Crystal; Space group; Case; experiment; Functional; Lattice thermal conductivity [W m-1 K-1]; Monoisotopic lattice thermal conductivity [W m-1 K-1]; Lattice contribution to the thermal conductivity with 100 nm grains [W m-1 K-1]; Phonon thermal diffusivity [mm²/s]; Isochoric heat capacity Cv [MJ/(m³ K)]; Specific-heat-weighted anharmonic phonon linewidth in percent of frequency
Mg2Al4Si5O18; Cccm; at 300 K; thermal conductivity 2.5 W/(m K) (cordierite, 298 K); r2SCAN; 6.9; 6.9; 4.1; 3.6; 1.94; 1.4